First-principles data

r²SCAN+rVV10 run on a-SnAsTeSe (atomic ratio Sn:As:Te:Se = 14:5:9:72) (remark: a learned potential made the glass) finished: vibrational entropy at 300 K = 5.38 k_B per atom, zero-point energy = 23.5 meV/atom
PBEsol+DMFT run on tetragonal YCo₂Si₂ (I4/mmm), under 10 GPa pressure finished: electronic heat capacity coefficient γ = 7.555 mJ/(mol K²)
r2SCAN run on tetragonal Ti₂Pt₂SiGe (P4̄m2) finished: mean linear thermal expansion coefficient at 300 K = 6.587 10⁻⁶/K, mean Grüneisen parameter at 300 K = 1.577, heat capacity at constant pressure at 300 K = 137.04 J/(mol K), entropy at 298.15 K = 168.36 J/(mol K)
r2SCAN run on monoclinic FePd₃Pt₂ (P2₁/m) finished: energy above hull = 28 meV/atom, cohesive energy = 4.88 eV/atom, states at Fermi level = 0.78 per eV per atom, unenhanced Sommerfeld coefficient = 11.04 mJ/(mol K²), density = 14.4 g/cm³, formation energy with spin-orbit coupling = -0.152 eV/atom
r2SCAN run on tetragonal Sr₂LaAl₂O₇ (I4/mmm) finished: energy above hull = 36 meV/atom, cohesive energy = 6.09 eV/atom, states at Fermi level = 0.46 per eV per atom, unenhanced Sommerfeld coefficient = 12.8 mJ/(mol K²), density = 5.53 g/cm³
r2SCAN run on orthorhombic Nb₆VAl (Cmmm) finished: energy above hull = 68 meV/atom, cohesive energy = 5.94 eV/atom, states at Fermi level = 0.94 per eV per atom, unenhanced Sommerfeld coefficient = 17.68 mJ/(mol K²), density = 7.65 g/cm³
r²SCAN+rVV10 run on hexagonal BaAg₃S₃ (P6₃/m) finished: energy above hull = 123 meV/atom, cohesive energy = 3.68 eV/atom, states at Fermi level = 0.41 per eV per atom, unenhanced Sommerfeld coefficient = 6.72 mJ/(mol K²), density = 5.20 g/cm³
PBEsol+DMFT run on tetragonal TiCo₂Al₃ (P4/mmm) finished: electronic heat capacity coefficient γ = 10.122 mJ/(mol K²)
r²SCAN+rVV10 run on Sn5SbSe4 (I4/m) finished: energy above hull = 57 meV/atom, cohesive energy = 3.42 eV/atom, states at Fermi level = 0.31 per eV per atom, unenhanced Sommerfeld coefficient = 7.3 mJ/(mol K²), density = 6.31 g/cm³, formation energy with spin-orbit coupling = -0.320 eV/atom
r2SCAN run on monoclinic Ca₂PaPuN₄ (P2/m) finished: cohesive energy = 5.72 eV/atom, states at Fermi level = 0.09 per eV per atom, unenhanced Sommerfeld coefficient = 1.68 mJ/(mol K²), density = 8.19 g/cm³, formation energy with spin-orbit coupling = -1.625 eV/atom
r²SCAN+rVV10 run on orthorhombic Ba₂BiFeS₅ (Pnma) finished: isochoric heat capacity (50 K) = 77.4 J/(mol K), isochoric heat capacity (100 K) = 144.0 J/(mol K), isochoric heat capacity (200 K) = 194.4 J/(mol K), isochoric heat capacity (298 K) = 209.7 J/(mol K), isochoric heat capacity (600 K) = 220.5 J/(mol K), isochoric heat capacity (1000 K) = 223.2 J/(mol K)
r2SCAN run on orthorhombic Pt₃Si finished: vibrational entropy (50 K) = 24.4 J/(mol K), vibrational entropy (100 K) = 62.8 J/(mol K), vibrational entropy (200 K) = 116.8 J/(mol K), vibrational entropy (298 K) = 153.2 J/(mol K), vibrational entropy (600 K) = 220.4 J/(mol K), vibrational entropy (1000 K) = 270.8 J/(mol K)